Computed values

rock-salt InSe by DFT (PBEsol) → Allen–Dynes logarithmic average frequency 9.1 meV, London penetration depth λ$_{L}$ in the clean limit 42 nm, intrinsic coherence length ξ$_{0}$ 79 nm, superconducting gap variation over the Fermi surface 22 %, product λ⟨ω²⟩ of EPC constant and mean square phonon frequency 118 meV²